First-principles data

r2SCAN shifted to the HSE06 gap predicts that CuZnMo2O8 (P1) has a 589 nm refractive index for polarization 32° off the c-axis of 1.94, a real part of the refractive index at 589 nm with the electric field 37° off the b axis of 1.97 and a RI at 589 nm (vibration direction 41° from a) of 1.98.